| Crystal | Space group | System | Method | Remark | Result |
|---|---|---|---|---|---|
| α-FeO(OH) | - | at 600 K | r²SCAN+U | - | a-axis lattice thermal conductivity 4.6 W/(m K); b-axis lattice thermal conductivity 9.1 W/(m K); κL along c 5.2 W/(m K) |
| tetragonal USbTe | P4/nmm | - | r²SCAN+rVV10 | - | density of states at the Fermi energy 0.63 per eV per atom |
| cubic Ba2ScSbO6 | Fm-3m | - | r²SCAN+D3(BJ) | - | ⟨ε∞⟩ 4.196; long-wavelength index of refraction (isotropic average) 2.048; birefringence (ne − no) 0.000 |
| cubic Sc4Tc3Ni | Im-3m | - | PBEsol with the coupling to phonons | - | electronic heat capacity coefficient γel 44.40 mJ/(mol K²) |
| rhombohedral Y4Ti3GeO14 | R-3m | vacant Ge site (Va(Ge)) | r²SCAN with HSE06 band edges | - | (+1/0) level relative to the valence band maximum 1.61 eV; (+1/0) level's depth below the conduction band minimum 2.88 eV; (0/-4) level relative to the valence band maximum 1.70 eV; (0/-4) level's depth below the conduction band minimum 2.79 eV |
| trigonal Ca6AuN3Br2 | P-3m1 | - | DFT-r2SCAN | - | density-of-states mass of conduction electrons 1.4 m_e; electron effective density of states (Nc) at 300 K 4e+19 cm⁻³; E_CB2 − E_CB1 1.37 eV; hole mass 6.9 m_e; density-of-states mass md* for holes 19 m_e; effective density of states in the valence band at 300 K 2.1e+21 cm⁻³ |
| tetragonal Cs2V5O13 | I4mm | neutral vacant Cs site (Va(Cs)), 40-atom cell, from the pure elements | DFT-PBEsol | - | formation energy E_f 3.63 eV |
| orthorhombic WCoIr2 | Cmcm | - | DFT-r2SCAN | - | incompressibility 318 GPa |
| trigonal LiTiTe2 | P-3m1 | - | DFT-r2SCAN | - | Bader partial charge averaged over Li sites 0.89 e; Bader partial charge averaged over Ti sites 1.45 e; Bader partial charge averaged over Te sites -1.17 e |
| tetragonal UNpIr6 | P4/mmm | - | DFT-r2SCAN | - | number of 5f electrons per neptunium atom in filled states 3.9; neptunium 5f band centre (filled states only, Fermi level at zero) -1.11 eV; number of 5d electrons per iridium atom in filled states 7.7; iridium 5d band centre (filled states only, Fermi level at zero) -3.36 eV |
| hexagonal YCo3Al2 | P6/mmm | double counting: fixed, bands: r2scan, kelvin: 600 | r²SCAN+DMFT at 600 K with a fixed double counting, paramagnetic | - | DMFT gap in the paramagnetic phase 0.0 eV; m*/m_band (DMFT) 1.50; electronic specific heat coefficient γ per formula unit from dynamical mean-field theory 22.1 mJ/(mol K²); largest persistent on-site moment along one axis in the paramagnetic DMFT solution 0.30 μ_B; maximum instantaneous local moment along a single axis (DMFT) 1.37 μ_B |
| topaz-type Al2GeO4F2 | - | - | DFT-r2SCAN | - | magnitude of e²qQ/h at the Ge site 9.31 MHz; max. NQR freq. (Ge) 1.54 MHz; fluorine electric field gradient (Vzz) 10.5 ×10²¹ V/m²; EFG asymmetry parameter η at the F site 0.12 |
| orthorhombic Rb4Mg3H10 | Cmce | - | DFT-r2SCAN | - | lattice vibrational free energy at 50 K 102 meV atom⁻¹; lattice vibrational free energy at 100 K 99 meV atom⁻¹; lattice vibrational free energy at 200 K 88 meV atom⁻¹; lattice vibrational free energy at 298 K 71 meV atom⁻¹; lattice vibrational free energy at 600 K -10 meV atom⁻¹; lattice vibrational free energy at 1000 K -167 meV atom⁻¹ |
| (S8)3(AsI3) | R3m | - | r²SCAN+rVV10 shifted to the HSE06 gap | - | threshold energy for direct absorption of 1 per micrometer 3.28 eV; computed energy difference ΔE (absorption onset minus band gap) 0.41 eV; threshold energy for direct absorption of 10 per micrometer 3.48 eV; linear absorption coefficient (direct transitions, 589 nm) 0.00 per μm; theoretical maximum power conversion efficiency of a 0.5 μm thick solar cell from direct absorption 2.0 % |
| SmBi3O6 | Ia-3 | - | DFT-r2SCAN | - | incompressibility 125 GPa |
| K3NpO4(OH)2·2H2O | P21/c | 237Np Mössbauer spectrum | DFT-r2SCAN | - | Np isomer shift relative to NpAl2 -77 mm/s; Np Mössbauer quadrupole coupling constant e²qQ -126.70 mm/s; neptunium electric field gradient (Vzz) -64.8 ×10²¹ V/m²; EFG asymmetry parameter η at the Np site 0.61 |
| monoclinic Be2Ge2AsP3 | C2 | - | DFT-r2SCAN | - | stiffness matrix element C44 81.6 GPa; stiffness matrix element C55 62.3 GPa; stiffness matrix element C66 81.3 GPa; stiffness matrix element C15 -13.9 GPa; stiffness matrix element C25 0.3 GPa; stiffness matrix element C35 14.6 GPa |
| NiAgCu3 | R3m | (11-20) surface, 3.9 Å film | r²SCAN+rVV10 | - | work function 4.43 eV |
| orthorhombic Zr2CoPd3Ge3 | Amm2 | - | SevenNet-l3i5 (machine-learned potential) | doubtful: it relaxed to a cell whose proportions differ from the given one's by over 8% | ΔHf -0.64 eV per atom |
| rhombohedral Ca2Rh3Cu | R-3m | - | PET-OMat-S (machine-learned potential) | - | ΔHf -0.37 eV per atom |
| cubic Y4PdAg | F-43m | - | DFT-r2SCAN | - | density of states at the Fermi energy 0.84 per eV per atom |
| triclinic Ba5Mo2N7 | P-1 | (001) surface plane, MoN-terminated, with BaN beneath | DFT-r2SCAN | - | N surface-atom displacement along the outward normal, referenced to the slab center -0.18 Å; Mo surface-atom displacement along the outward normal, referenced to the slab center -0.20 Å |
| orthorhombic Ca2Pb | Pnma | at 300 K | DFT-r2SCAN | - | frequency below which phonons contribute 50% of κL 28 cm⁻¹; frequency below which phonons contribute 90% of κL 99 cm⁻¹ |
| monoclinic SnTaNbO6 | Cm | - | DFT-PBEsol | - | harmonic mean of the directional hole effective masses 1.850 m_e |
| orthorhombic NbFeAs | Pnma | - | DFT-r2SCAN | - | shortest Fe–As distance 2.43 Å; shortest Nb–As distance 2.64 Å |
| monoclinic ScIn4I7 | C2/m | - | r²SCAN+rVV10 | - | scandium electric field gradient (Vzz) 2.07 ×10²¹ V/m²; EFG asymmetry parameter η at the Sc site 0.16; magnitude of e²qQ/h at the Sc site 11.0 MHz; max. NQR freq. (Sc) 2.36 MHz |
| monoclinic NaTl3Np2Te6 | C2/m | - | DFT-HSE06 | - | computed band gap 1.10 eV |
| orthorhombic CSe2 | C2221 | - | DFT-r2SCAN | - | softest optical mode frequency at q = 0 (negative if unstable) -42.25 cm⁻¹ |
| monoclinic La5Pt2Ge5 | C2/m | - | DFT-r2SCAN | - | stiffness matrix element C46 -3.0 GPa |
| orthorhombic C12H17N4O6P | Pmn21 | - | r²SCAN+rVV10 | - | hole mass parallel to the c-axis 7.0 m_e |
| CeNi2P2 | I4/mmm | - | DFT-r2SCAN | - | imaginary dielectric function ε2 (interband only) at 0.5 eV 45; imaginary dielectric function ε2 (interband only) at 0.75 eV 64; imaginary dielectric function ε2 (interband only) at 1 eV 42; imaginary dielectric function ε2 (interband only) at 1.25 eV 29; imaginary dielectric function ε2 (interband only) at 1.5 eV 22; imaginary dielectric function ε2 (interband only) at 2 eV 16 |
| tetragonal La3CuZn2 | P4/mmm | - | DFT-r2SCAN | - | imaginary dielectric function ε2 (interband only) at 0.5 eV 46; imaginary dielectric function ε2 (interband only) at 0.75 eV 30; imaginary dielectric function ε2 (interband only) at 1 eV 25; imaginary dielectric function ε2 (interband only) at 1.25 eV 28; imaginary dielectric function ε2 (interband only) at 1.5 eV 25; imaginary dielectric function ε2 (interband only) at 2 eV 20 |